PtTl (space group P6/mmm) by r2SCAN+rVV10 -> net moment 0.0 μB per atom
SiH3I (space group P21/c, No. 14) by r2SCAN+D4 -> net moment 0.0 μB per atom
SrLuRu4Ge4 (space group P4/mmm) by r²SCAN -> net moment 0.0 μB per atom
Zr2NbCN2 (space group I4/mmm) by r²SCAN -> net moment 0.0 μB per atom